First-principles data

crystal	symmetry	functional	spin Hall conductivity σ_SH from the HSE06 hybrid functional [ħ/e S/cm]	SHC for spin along the spin-current direction (HSE06) [ħ/e S/cm]
orthorhombic HfTiZnN	Cmcm, no. 63	HSE06, intrinsic part, bands filled at 300 K	-241	144